First-principles data

| Crystal | Space group | System | Functional | Remark | Result |
|---|---|---|---|---|---|
| Ba$_{3}$NiAu | C2/m, No. 12 | - | r2SCAN+rVV10 | - | calculated E$_{g}$^SOC 0.00 eV |
| stibnite Sb2S3 | Pnma | Al on Sb's site, site 4c at 0.35 0.25 0.97 | HSE06 | further charges may be stable | (0/2-) defect level above the top of the valence band 1.57 eV; (0/2-) defect level below the bottom of the conduction band 0.27 eV |
| BaNi$_{6}$As$_{2}$ | P4/mmm, No. 123 | - | r²SCAN | - | ω$_{p}$ 3.03 eV; r.m.s. Fermi speed 2.65 ×10⁵ m/s; figure of merit ρ$_{0λ}$ 17.1 ×10⁻¹⁶ Ω m²; minimum plasma frequency 2.25 eV; ω$_{p}$,max 3.36 eV; ρ × λ (best axis) 13.4 ×10⁻¹⁶ Ω m² |
| Ti$_{6}$InGaN$_{2}$ | P4/mmm, No. 123 | - | r²SCAN | - | E$_{form}$ -1.04 eV per atom |
| Na$_{2}$LiCuO$_{2}$ | P4$_{2}$/mnm, No. 136 | - | r²SCAN | - | energy above the ground-state hull 34 meV/atom; atomisation energy per atom 3.58 eV per atom; ρ$_{calc}$ 3.04 g cm⁻³ |
| Ag$_{2}$BeGeO$_{4}$ | Pc, No. 7 | temperature: 300, bands: hse06, carriers: holes, doping: 19 | strained cells' stresses (r2SCAN) | - | AMSET input longitudinal modulus 160 GPa |
| MgZnNiF$_{6}$ | P$\bar{3}$1c, No. 163 | - | r2SCAN+U | - | energy above the ground-state hull 41 meV/atom; ρ$_{calc}$ 4.43 g cm⁻³ |
| CaCd$_{3}$(OH)S$_{3}$Cl | Pmc2$_{1}$, No. 26 | - | HSE06+D3 | - | mean atomic volume 21.1 Å³/atom |